First-principles data

Crystal & Symmetry & Theory & Mean net atomic charge of Sr from Bader analysis [e] & Mean net atomic charge of Ag from Bader analysis [e] & Mean net atomic charge of Zn from Bader analysis [e] & Mean net atomic charge of Al from Bader analysis [e] \\
\hline
Sr2Ag3ZnAl4 & P-4m2 & r2SCAN meta-GGA & 1.38 & -1.70 & -0.80 & 0.79 \\